Simulation summary

Compound & Symmetry & Method & Result \\
\hline
HfMgBi$_{2}$O$_{6}$ & R3 & r2SCAN & max. phonon frequency 697 cm^-1; maximum ω$_{LO}$(Γ) 697 cm^-1; mean vibrational frequency 300 cm^-1; Debye temperature from the first moment of the phonon density of states 575 K; maximum phonon gap 43 cm^-1; ZPE 55.7 meV/atom \\
Ga$_{2}$Ni$_{4}$La$_{3}$ & C2/m & r2SCAN & max. phonon frequency 252 cm^-1; mean vibrational frequency 121 cm^-1; Debye temperature from the first moment of the phonon density of states 232 K; maximum phonon gap 26 cm^-1; ZPE 22.5 meV/atom; c$_{v}$ at 298 K 0.274 J/(g K) \\
CdMgO$_{2}$ & Cm & r2SCAN & max. phonon frequency 630 cm^-1; maximum ω$_{LO}$(Γ) 630 cm^-1; mean vibrational frequency 329 cm^-1; Debye temperature from the first moment of the phonon density of states 631 K; maximum phonon gap 0 cm^-1; ZPE 61.2 meV/atom \\
MoScO$_{4}$F & C2/m & r2SCAN & max. phonon frequency 1006 cm^-1; maximum ω$_{LO}$(Γ) 1006 cm^-1; mean vibrational frequency 368 cm^-1; Debye temperature from the first moment of the phonon density of states 707 K; maximum phonon gap 286 cm^-1; ZPE 68.5 meV/atom \\